{"compound": "CuLa2CsTeSe3", "space_group": "#63", "method": "r²SCAN+rVV10", "principal component of the electric field gradient at the cesium site [×10²¹ V/m²]": 3.65, "EFG asymmetry parameter η at the Cs site": 0.57, "magnitude of CQ(Cs) [MHz]": 0.302, "highest zero-field quadrupole resonance frequency of the Cs nuclei [MHz]": 0.063, "principal component of the electric field gradient at the lanthanum site [×10²¹ V/m²]": 2.36, "EFG asymmetry parameter η at the La site": 0.74}
{"compound": "kröhnkite-type Na2Cd(SO4)2·2H2O", "method": "r2SCAN meta-GGA", "principal component of the electric field gradient at the sodium site [×10²¹ V/m²]": -1.10, "EFG asymmetry parameter η at the Na site": 0.25, "magnitude of CQ(Na) [MHz]": 2.76, "highest zero-field quadrupole resonance frequency of the Na nuclei [MHz]": 1.40, "principal component of the electric field gradient at the cadmium site [×10²¹ V/m²]": -5.16, "EFG asymmetry parameter η at the Cd site": 0.49}